Simulation summary

Formula & Symmetry & measured & Functional & Remark & Result \\
\hline
NaCl·2H2O & P21/c & - & r2SCAN and r2SCAN+rVV10 & - & high-frequency relative permittivity 2.21; ionic part of the relative permittivity 2.38; index of refraction (n) 1.49; linear birefringence 0.013; optical reflectivity at photon energies below Eg 0.038; electronic polarizability αe 6.29 Å³ per formula unit \\
K3PtH5 & P4/mbm & - & DFT (r2SCAN) & - & high-frequency relative permittivity 3.01; ionic part of the relative permittivity 5.14; index of refraction (n) 1.73; linear birefringence 0.038; optical reflectivity at photon energies below Eg 0.072; electronic polarizability αe 14.8 Å³ per formula unit \\
CrTiWO6 & P42nm & - & r2SCAN+U and HSE06 & - & high-frequency relative permittivity 6.43; ionic part of the relative permittivity 28.3; index of refraction (n) 2.54; linear birefringence 0.226; optical reflectivity at photon energies below Eg 0.189; electronic polarizability αe 14.7 Å³ per formula unit \\
Ag2SnF7 & C2/c & - & r2SCAN and HSE06 & - & high-frequency relative permittivity 5.39; ionic part of the relative permittivity 7.50; index of refraction (n) 2.32; linear birefringence 1.711; optical reflectivity at photon energies below Eg 0.158; electronic polarizability αe 19.1 Å³ per formula unit \\
Zn2SiO4 phase III & - & - & hybrid DFT (HSE06) & - & high-frequency relative permittivity 2.83; lowest zone-centre optical mode frequency 70 1/cm; highest phonon frequency at Γ with the non-analytical term correction 1038 1/cm \\
NiAlW2O8 & P1 & - & hybrid DFT (HSE06) & - & high-frequency relative permittivity 5.41; index of refraction (n) 2.33; linear birefringence 0.221; optical reflectivity at photon energies below Eg 0.159; electronic polarizability αe 17.6 Å³ per formula unit \\
YAgOSe & P4/nmm & - & DFT (r2SCAN) & - & high-frequency relative permittivity 6.81; ionic part of the relative permittivity 19.6; index of refraction (n) 2.61; linear birefringence 0.080; optical reflectivity at photon energies below Eg 0.199; electronic polarizability αe 11.5 Å³ per formula unit \\
TlHgAsS3 & Cmce & - & r2SCAN and r2SCAN+rVV10 & - & high-frequency relative permittivity 7.50; ionic part of the relative permittivity 11.3; index of refraction (n) 2.74; linear birefringence 0.089; optical reflectivity at photon energies below Eg 0.216; electronic polarizability αe 24.6 Å³ per formula unit \\
Li2ZnGeS4 & Pc & - & DFT (r2SCAN) & - & high-frequency relative permittivity 4.58; ionic part of the relative permittivity 2.64; index of refraction (n) 2.14; linear birefringence 0.049; optical reflectivity at photon energies below Eg 0.132; electronic polarizability αe 20.8 Å³ per formula unit \\
Ba3(BO3)2 & R-3c & Ba3(BO3)2 (phase not stated): refractive index 1.768 (at 589 nm, greatest principal value) & DFT (r2SCAN) & - & high-frequency relative permittivity 3.11; ionic part of the relative permittivity 8.01; index of refraction (n) 1.76; linear birefringence 0.148; optical reflectivity at photon energies below Eg 0.077; electronic polarizability αe 17.4 Å³ per formula unit \\
La2CoScO6 & Fm-3m & - & r2SCAN+U & has imaginary modes & high-frequency relative permittivity 5.61; index of refraction (n) 2.37; linear birefringence 0.000; optical reflectivity at photon energies below Eg 0.165; electronic polarizability αe 17.2 Å³ per formula unit; maximum polar-mode LO frequency ωLO 763 1/cm \\
MnSb3(PO4)6 & P1 & - & hybrid DFT (HSE06) & - & high-frequency relative permittivity 2.79; index of refraction (n) 1.67; linear birefringence 0.037; optical reflectivity at photon energies below Eg 0.063; electronic polarizability αe 39.5 Å³ per formula unit \\